DFT results

compound & symmetry & functional & result \\
\hline
Zr$_{4}$ZnGa intermetallic & P4/mcc & r²SCAN & electrons per atom (filled shells, Zr 4d) 3.1; band centre from the Fermi level (filled shells, Zr 4d) -1.11 eV; electrons per atom (filled shells, Zn 3d) 9.9; band centre from the Fermi level (filled shells, Zn 3d) -7.11 eV; electrons per atom (filled shells, Ga 4s) 1.1; band centre from the Fermi level (filled shells, Ga 4s) -6.48 eV \\
C$_{11}$H$_{19}$ClNNbOSi & P$\bar{1}$ & r2SCAN+rVV10 & electrons per atom (filled shells, Cl 3p) 5.5; band centre from the valence band top (filled shells, Cl 3p) -2.43 eV \\
scandium nickel arsenide Sc$_{3}$Ni$_{4}$As$_{4}$ & Immm & r²SCAN & electrons per atom (filled shells, As 4p) 3.9; band centre from the Fermi level (filled shells, As 4p) -4.64 eV \\
yttrium palladium silicide Y$_{2}$PdSi$_{3}$ & Imm2 & r²SCAN & electrons per atom (filled shells, Y 4d) 2.1; band centre from the Fermi level (filled shells, Y 4d) -2.48 eV; electrons per atom (filled shells, Pd 4d) 9.3; band centre from the Fermi level (filled shells, Pd 4d) -3.83 eV; electrons per atom (filled shells, Si 3p) 3.0; band centre from the Fermi level (filled shells, Si 3p) -3.49 eV \\